{"compound": "Pt2Rh", "space_group": "Immm", "method": "r2SCAN", "logarithmic derivative of the magnetic moment with respect to volume": 3.53, "bulk modulus under hydrostatic loading [GPa]": 247}